First-principles data

Within HSE06 hybrid DFT, chalcopyrite CdSiAs₂ is found to have a theoretical band gap of 1.5 eV. As measured, it has a band gap of 1.55 eV (chalcopyrite, 298 K, direct).
A (100) slab of U₂Pt₂In [P4₂/mnm] (7.4 Å film) was studied in SevenNet-0 (machine-learned potential), where its surface energy equals 1.2 J/m2.
Sc₂NiIn₂Sn₄ [Cmmm] was studied in r2SCAN meta-GGA, where its interband ε2 (3 eV) equals 18 and its interband ε2 (5 eV) equals 8.3.
Ca2ZrO4 [Pbam] was studied in r2SCAN meta-GGA, where its shear modulus equals 74 GPa and its Young's modulus equals 187 GPa.
ScZn5 [F-43m] (on the lattice of ScCu5) was studied in WC, where its density of states within about 0.2 eV of the Fermi level equals 0.368 states/eV per atom.
Within r2SCAN+U+rVV10, K6Fe3Br14 [P1] is found to have an other spins edge below the valence band top of 0.77 eV and an other spins edge above the conduction band bottom of 2.05 eV.
Within WC, Hf₂N₂Se [Immm] (remark: doubtful) is found to have a mean electron mass of 0.39 m_e.
Within r2SCAN meta-GGA, YAuGe [P6₃mc] is found to have a permittivity at 633 nm (ε1) of 16 and a permittivity at 633 nm (ε2) of 43.